Computed values

vdW-DF-cx gives PbO2 (space group P-3m1, No. 164) a cell volume of 44.52 Å³ and a number of atoms in the cell of 3.

DFT-PBEsol gives Al3CuPtCo (space group P4mm, No. 99) a cell volume of 76.99 Å³ and a number of atoms in the cell of 6.

r2SCAN+SOC gives WZr3Si2 (space group Fmm2, No. 42) a cell volume of 426.2 Å³ and a number of atoms in the cell of 24.

r2SCAN+rVV10 predicts that TaHfZnN3 (space group R3m, No. 160) has a cell volume (hexagonal axes) of 204.3 Å³ and a number of formula units Z of 3.

vdW-DF2 gives TaTlS3 (space group Pnma, No. 62) a cell volume (20 atoms) of 525.4 Å³.

DFT (r2SCAN) predicts that CaLi2O (space group P4/nmm, No. 129) has a cell volume of 275.7 Å³, a number of formula units Z of 4 and a volume per atom of 17.23 Å³.

DFT-PBEsol predicts that sulvanite (VCu3S4) has a cell volume (8 atoms) of 149.4 Å³.

DFT (r2SCAN) predicts that Ga4Ti2Y (space group I4/mmm, No. 139) has a cell volume (14 atoms) of 247.4 Å³ and a volume per atom of 17.67 Å³.

DFT (r2SCAN) predicts that Be3Os2Fe (space group P6_3/mmc, No. 194) has a cell volume of 121.7 Å³ and a number of formula units Z of 2.

MS2 predicts that CsCl-type RuTi has a cell volume of 28.75 Å³, a number of atoms in the cell of 2 and a volume per atom of 14.37 Å³.

DFT-PBEsol predicts that NbBaF6 (space group Fm-3m, No. 225) has a cell volume of 746.9 Å³, a number of atoms in the cell of 32 and a volume per atom of 23.34 Å³.

DFT (r2SCAN) gives Al2Sc6N (space group Fm-3m, No. 225) a cell volume (36 atoms) of 697.0 Å³.

DFT (LDA) gives ordered Hf0.5Ti0.5O2 (space group Pmc2_1, No. 26) a cell volume of 214.2 Å³ and a number of atoms in the cell of 12.

DFT (LDA) predicts that rocksalt ScN (space group Fm-3m, No. 225) has a cell volume of 86.46 Å³ and a number of atoms in the cell of 8.

hybrid DFT (HSE06) gives HgAsP (space group R3m, No. 160) (remark: doubtful: it relaxed to a cell whose proportions differ from the given one's by over 8%) a cell volume (hexagonal axes) of 242.8 Å³, a number of formula units Z of 3 and a volume per atom of 26.98 Å³.

r2SCAN+U gives FeLaCaSbO6 (space group P1, No. 1) a cell volume (Z = 2) of 253.2 Å³.

r2SCAN+SOC predicts that SnAu4Lu (space group P6/mmm, No. 191) has a cell volume of 120.2 Å³ and a number of formula units Z of 1.

rSCAN gives AlScY2O6 (space group R-3, No. 148) a cell volume (hexagonal axes) of 338.6 Å³ and a number of atoms in the cell of 30.

PET-OMAD-S (machine-learned potential) predicts that TiWO5 (space group Pmc21) has a cell volume (Z = 2) of 222.0 Å³ and a volume per atom of 15.86 Å³.

DFT (r2SCAN) gives AlPt2Lu (space group Fm-3m, No. 225) a cell volume of 274.2 Å³ and a number of formula units Z of 4.

DFT-PBEsol predicts that CSi13 (space group R3m, No. 160) has a cell volume (hexagonal axes, Z = 3) of 783.8 Å³ and a volume per atom of 18.66 Å³.

PET-OMat-S (machine-learned potential) predicts that VTa2Sc (space group Pmm2, No. 25) has a cell volume (Z = 1) of 73.23 Å³.

DFT (r2SCAN) gives Sc4Sb2GeP (space group P-3m1, No. 164) a cell volume (Z = 1) of 180.6 Å³ and a volume per atom of 22.58 Å³.

SOGGA gives ordered Hg0.2Zn0.8S0.2Se0.8 (space group R3m, No. 160) a cell volume (hexagonal axes, 30 atoms) of 680.4 Å³.